Calculated properties

RhPt in P4/mmm by DFT (PBE) => cell volume 29.78 Å³, number of atoms in the cell 2
tetragonal iron telluride by DFT-LDA (remark: doubtful) => cell volume 79.93 Å³, number of formula units Z 2
MnFe2CuGe2 in P3m1 by DFT (PBEsol) => cell volume 72.03 Å³, number of formula units Z 1
ordered InP0.25As0.75 in P-4m2 by DFT-LDA => cell volume 213.2 Å³, number of atoms in the cell 8
Ag2TeS3 in Cc by r2SCAN+rVV10 => cell volume 541.9 Å³, number of formula units Z 4
LaBiO2Se in P21/m by DFT (PBEsol) => cell volume (Z = 2) 206.6 Å³, volume per atom 20.66 Å³
HfNb2Ni6Ga3 in Immm by HSE06 hybrid DFT => cell volume (24 atoms) 318.7 Å³, volume per atom 13.28 Å³
ZrHfCN in I-4m2 by MACE-MPA-0 (machine-learned potential) => cell volume (Z = 4) 196.4 Å³
Sr2MnZnO2Te2 in Cm by DFT (PBEsol) => cell volume (16 atoms) 365.3 Å³
InGa4Sb5 in Cm by DFT (PBEsol) => cell volume 591.9 Å³, number of formula units Z 2
Pd4Au4Sn in I4/mmm by r2SCAN meta-GGA => cell volume (Z = 2) 300.2 Å³
Pb2VO4 in I4/mmm by DFT (PBEsol) => cell volume (14 atoms) 186.2 Å³
ordered In0.625Ga0.375N in Cm by DFT (PBEsol) => cell volume (32 atoms) 442.9 Å³
IrRhAg2 in P3m1 by DFT (PBEsol) => cell volume (4 atoms) 60.41 Å³
Y2NiIn in Cmcm by r2SCAN meta-GGA => cell volume (16 atoms) 377.9 Å³, volume per atom 23.62 Å³
PtRh4 in I4/m by HSE06 hybrid DFT => cell volume (Z = 2) 138.1 Å³
PtNi3Si4 in Pm by PET-MAD-S 1.6 (machine-learned potential) => cell volume 102.0 Å³, number of formula units Z 1
GdBN2 in R-3c by r2SCAN meta-GGA => cell volume (hexagonal axes, Z = 18) 826.6 Å³
MnSnVO6 in P2/c by r2SCAN+U+rVV10 => cell volume (Z = 4) 375.1 Å³, volume per atom 10.42 Å³
Cs3AlTe3 in P21/c by r2SCAN+rVV10 => cell volume (28 atoms) 1241 Å³, volume per atom 44.32 Å³
ScCuSSe in C2/m by SevenNet-l3i5+D3(BJ) (machine-learned potential) => cell volume (Z = 4) 301.1 Å³
ordered In0.5Ga0.5Se in R3m by PBE+D3(BJ) => cell volume (hexagonal axes, 12 atoms) 320.9 Å³, volume per atom 26.74 Å³
thortveitite (scandium disilicate) by rigid-ion Morse (force field) => cell volume 256.5 Å³, number of atoms in the cell 22
strontium stannate in Imma by DFT (PBEsol) => cell volume (Z = 4) 264.9 Å³
anti-CdI2-type dititanium oxide in P-3m1 by revTPSS => cell volume (Z = 1) 36.19 Å³
YMo5 in P4/mmm by vdW-DF-cx => cell volume (6 atoms) 101.9 Å³
AgSn2Se3 in C2/c by r2SCAN meta-GGA => cell volume (24 atoms) 587.2 Å³, volume per atom 24.46 Å³
Sc4AsS4 in I4/m by r2SCAN+rVV10 => cell volume 360.0 Å³, number of atoms in the cell 18
ordered Hg0.25Zn0.75S0.5Te0.5 in P3m1 by DFT (PBEsol) => cell volume (8 atoms) 199.4 Å³, volume per atom 24.92 Å³
TiSeS in Imma by DFT (PBE) => cell volume (24 atoms) 513.7 Å³
1T-vanadium disulfide in P-3m1 by r2SCAN+D3(BJ) => cell volume (Z = 1) 50.54 Å³
RaPd5 in P6/mmm by r2SCAN meta-GGA => cell volume 118.9 Å³, number of formula units Z 1